Computed values

- BeCd2MgS4 (C222_1): hybrid DFT (HSE06) cell volume 717.1 Å³, number of formula units Z 4
- CsNbRb2Se4 (I-42m): DFT-PBEsol unit-cell volume (Z = 2) 722.1 Å³, volume per atom 45.13 Å³
- aluminum orthoniobate (AlNbO4) (I-4m2): DFT-PBEsol unit cell volume 136.9 Å³, number of atoms in the cell 12
- InN4Zr5 (C2/m): PET-MAD-S 1.6 (machine-learned potential) unit cell volume (Z = 2) 301.2 Å³, volume per atom 15.06 Å³
- HfO8Sn3 (C2/m): DFT (r2SCAN) cell volume (24 atoms) 293.6 Å³
- CaF6Sr2 (Immm): PBE+D3 unit cell volume (18 atoms) 277.2 Å³
- Mg14N9O12Ti7 (P-3m1): DFT-PBEsol volume of the unit cell 394.4 Å³, number of formula units Z 1
- S3SeSr5Te (Cm): BEEF-vdW volume of the conventional unit cell 622.2 Å³, number of formula units Z 2, volume per atom 31.11 Å³
- NaPbIrH6 (F-43m): DFT-PBEsol unit-cell volume (Z = 4) 400.7 Å³
- Al7As4PS3 (Pmc21): r2SCAN+rVV10 volume of the conventional unit cell 672.0 Å³, number of formula units Z 2, volume per atom 22.40 Å³
- disodium acetylide (NaC) (Immm): hybrid DFT (HSE06) unit cell volume (8 atoms) 142.2 Å³
- NaHClBr (Cm): AM05 volume of the unit cell 217.2 Å³, number of formula units Z 2, volume per atom 27.15 Å³
- AlBiHf (P4/nmm): PET-OMat-S (machine-learned potential) unit-cell volume (Z = 2) 140.7 Å³, volume per atom 23.45 Å³
- LiS2Sb (P4/mmm): DFT-PBEsol unit cell volume (Z = 1) 77.70 Å³, volume per atom 19.42 Å³
- TiNbPd4 (C2/m): DFT-PBEsol cell volume V (12 atoms) 180.2 Å³
- CoGeTi (P-6m2): HSEsol unit cell volume (Z = 1) 39.88 Å³
- Mn6NiPt (P4/mmm): DFT (r2SCAN) unit cell volume 110.2 Å³, number of atoms in the cell 8
- Rh2In3Sn (Fmm2): BEEF-vdW cell volume 499.0 Å³, number of formula units Z 4
- BaPdNiSi (R3m): BEEF-vdW cell volume V (hexagonal axes, 12 atoms) 261.1 Å³
- CMn2 (Pnnm): DFT-PBEsol volume of the unit cell (Z = 2) 55.99 Å³, volume per atom 9.332 Å³
- α-caesium chloride (Pm-3m): r2SCAN0 conventional cell volume 70.32 Å³, number of atoms in the cell 2, volume per atom 35.16 Å³
- Cu2Pt (Immm): PET-OMat-S (machine-learned potential) unit-cell volume (Z = 2) 79.32 Å³, volume per atom 13.22 Å³
- Cs7K5In2As6 (Pm): PET-OMat-S (machine-learned potential) volume of the unit cell 843.3 Å³, number of formula units Z 1
- rhombohedral boron nitride: rev-vdW-DF2 cell volume (hexagonal axes) 53.28 Å³, number of formula units Z 3, volume per atom 8.880 Å³